First-principles data

CaIrGa3Al (Pmma, No. 51) was studied in r²SCAN, where its bare intraband plasma frequency ħω_p equals 3.80 eV, its smallest principal value of unscreened ħω_p equals 3.09 eV, its energy of the lowest-lying plasmon equals 14.68 eV, its fraction of incident sunlight absorbed by an opaque specimen equals 47 %, its fraction of daylight transmitted by a 10-nm-thick film equals 15 % and its spectral width of the hyperbolic regime equals 0.00 eV. Cd5ZnSe2S2Te2 (Cm) was studied in GGA-PBEsol, where its effective mass of electrons equals 0.07 m₀. amorphous As24Se76 was studied in r2SCAN+rVV10 (remark: a learned potential made the glass), where its high-frequency dielectric constant ε_∞ equals 7.99 and its static dielectric constant (electronic + ionic) equals 11.1. Ba3SiO (I4/mcm) was studied in HSE, where its density equals 4.945 g cm⁻³, its mean nearest-neighbour distance equals 2.849 Å, its lattice parameter a equals 7.550 Å, its c-axis lattice parameter equals 10.75 Å and its mean Si–neighbor distance (8 nearest neighbors) equals 3.599 Å. The (111) face of antifluorite potassium polonide (4.8 Å slab) was studied in TASK, where its E_vac − E_VBM equals 3.24 eV. Within GGA-PBEsol, LaNa3S3 (R-3, No. 148) is found to have a hole effective mass (harmonic mean over directions) of 1.117 m₀ and a median of the energy distribution of optical transitions of 5.564 eV. YMg4Al2 (Cmmm, No. 65) was studied in r²SCAN, where its reflectivity for light of wavelength 450 nm equals 70 %, its reflectivity for light of wavelength 550 nm equals 66 %, its reflectivity for light of wavelength 633 nm equals 69 % and its reflectivity for light of wavelength 650 nm equals 69 %. Within r²SCAN, In3Al2F9 (R-3c, No. 167) is found to have an E above hull of 95 meV atom⁻¹, a cohesive energy E_c of 4.51 eV/atom and a density of 4.26 g cm⁻³. Within GGA-PBEsol, MnAuAg (I4mm, No. 107) (remark: without LO-TO splitting) is found to have a top zone-centre optical mode of 192 cm^-1. FePuF6 (P-1, No. 2) was studied in r2SCAN+U, where its Fermi-level spin polarization equals -100 %. Within r²SCAN, Ca2MgF6 (P42/mnm) is found to have a shear modulus of 31.3 GPa, an E of 83.2 GPa, a Poisson ratio (ν) of 0.33, a density of 2.88 g cm⁻³, a hydrostatic bulk modulus of 80.6 GPa and an elastic anisotropy (universal index) of 2.4. Within r2SCAN+rVV10, PtBi2Te (Pnma, No. 62) is found to have a spectral width of the hyperbolic regime of 0.00 eV and an average interband ε₂ between 800 and 2500 nm of 51.